DFT results

With r²SCAN, we obtain for Au3LaO6 (No. 164) a unit-cell volume of 152.6 Å³, a number of atoms in the cell of 10 and a volume per atom of 15.26 Å³.

Calculations on Sc2ZrTiCo4 (P4/mmm) with r2SCAN+rVV10 (remark: doubtful) yield a volume of the unit cell of 120.1 Å³, a number of atoms in the cell of 8 and a volume per atom of 15.01 Å³.

Calculations on CuLaO2 (No. 58) with PBE yield a conventional cell volume of 129.0 Å³, a number of atoms in the cell of 8 and a volume per atom of 16.13 Å³.

Calculations on KAlO2 (Pna21) with r2SCAN+rVV10 yield a unit cell volume of 229.4 Å³, a number of atoms in the cell of 16 and a volume per atom of 14.34 Å³.